{"formula": "In2Au2Sn", "sg": "P-3m1, No. 164", "xc": "DFT (PBEsol)", "out-of-plane (c-axis) ρλ product [10⁻¹⁶ Ω m²]": 11.31, "Hill-averaged Poisson ratio": 0.436, "polycrystalline longitudinal sound velocity [km/s]": 2.787, "transverse wave speed c_T in a polycrystalline solid [km/s]": 0.938, "elastic Debye temperature θ_D [K]": 111.4}
{"formula": "Pb3SnTe4", "sg": "Pm-3m, No. 221", "case": "electrons as charge carriers", "xc": "r²SCAN + SOC", "remark": "The undoped crystal's own electrons and holes change the coefficient by 10 μV/K or more up to 10¹⁹ per cm³ at 300 K, up to 10¹⁹ at 600 K and up to 10²⁰ at 900 K, and the second set's often at heavier doping and lower temperature too. Those values hang on the overlap, and on giving electrons and holes the same relaxation time. r2SCAN can close a real gap. HSE06 gives these bands no gap", "(PF/τ)_max (600 K, abs(S) ≥ 100 μV/K) [×10¹⁰ W/(m K² s)]": 16, "(PF/τ)_max (900 K, abs(S) ≥ 100 μV/K) [×10¹⁰ W/(m K² s)]": 47}
{"formula": "ZnSiO3 ilmenite", "xc": "rev-vdW-DF2", "calculated widest gap in the density of states around E_F [eV]": 3.937, "calculated energy separation between the highest filled and lowest empty states [eV]": 3.937}
{"formula": "Nb5Ir4Ga", "sg": "P4/mmm", "xc": "DFT (r2SCAN)", "unscreened Drude plasma frequency ħω_p [eV]": 5.99, "minimum Drude plasma frequency over polarization directions [eV]": 4.92, "energy of the lowest-lying plasmon [eV]": 13.72, "percentage of solar radiation absorbed by an opaque slab [%]": 39, "luminous transmittance of a 10 nm thick film [%]": 13, "hyperbolic bandwidth [eV]": 0.00}
{"formula": "Y2Al3Si2", "sg": "C2/m, No. 12", "xc": "DFT (r2SCAN)", "modulus of rigidity (G) [GPa]": 70.9, "Young's modulus E [GPa]": 169, "Poisson's ratio": 0.19, "density ρ [g cm⁻³]": 3.92, "modulus of hydrostatic compression [GPa]": 91.3, "Ranganathan–Ostoja-Starzewski anisotropy index": 0.18}
{"formula": "rock-salt ScSe", "sg": "Fm-3m", "xc": "DFT (r2SCAN)", "unscreened Drude plasma frequency ħω_p [eV]": 6.00, "energy of the lowest-lying plasmon [eV]": 2.50, "width of the transparent window on the high-energy side of the plasmon [eV]": 0.00, "plasmonic quality factor −ε_1/ε_2 at 633 nm": 1.5, "percentage of solar radiation absorbed by an opaque slab [%]": 36, "luminous transmittance of a 10 nm thick film [%]": 80}
{"formula": "NaBiWTeO8", "sg": "I-4, No. 82", "xc": "r²SCAN shifted to the HSE06 gap + SOC", "long-wavelength refractive index": 2.12, "optical permittivity ε_opt": 4.51, "index of refraction n for 589 nm light": 2.20, "optical birefringence (λ → ∞)": 0.025, "birefringence (λ = 589 nm)": 0.026, "Abbe number V_d": 21}
{"formula": "Nb2Ni5", "sg": "Ibam, No. 72", "xc": "DFT (r2SCAN)", "net magnetic moment μ [Bohr magnetons per atom]": 0.00}
{"formula": "K2NiF4-type Sr2RuO4", "xc": "DFT (r2SCAN)", "net magnetic moment μ [Bohr magnetons per atom]": 0.29}
{"formula": "In6Rh2Pt", "sg": "P-3m1, No. 164", "xc": "DFT (PBEsol)", "formation enthalpy [eV/atom]": -0.22}
{"formula": "C2H5IN6PbS", "sg": "P2_1/c, No. 14", "xc": "r²SCAN+rVV10", "calculated electronic band gap [eV]": 3.31}
{"formula": "Y4AuO7", "sg": "C2/m, No. 12", "xc": "DFT (r2SCAN)", "mean Bader atomic volume of yttrium [Å^3]": 12.8, "mean Bader atomic volume of gold [Å^3]": 18.3, "mean Bader atomic volume of oxygen [Å^3]": 13.6}
{"formula": "cubic ZnSe(100)/tetragonal InGaAs2(001) [zincblende (100)] junction, lattice match 3", "xc": "r²SCAN+rVV10 with dielectric-dependent hybrid r²SCAN band edges", "remark": "not checked against measurements", "valence band step from InGaAs2 to ZnSe [eV]": -0.79, "conduction band step from InGaAs2 to ZnSe [eV]": 1.37}
{"formula": "Cu2Ir", "sg": "Cmcm, No. 63", "xc": "DFT (PBEsol)", "polycrystalline longitudinal sound velocity [km/s]": 4.634, "transverse wave speed c_T in a polycrystalline solid [km/s]": 2.155, "elastic Debye temperature θ_D [K]": 311.7}
{"formula": "P2Se3", "sg": "P-3m1, No. 164", "case": "cell parameters taken from As2Se3", "xc": "rev-vdW-DF2", "remark": "without LO-TO splitting", "highest-frequency Γ mode without LO–TO splitting [1/cm]": 321}
{"formula": "MnRhO4", "sg": "I41md", "xc": "r²SCAN+U", "DOS at E_F [per eV per atom]": 0.12}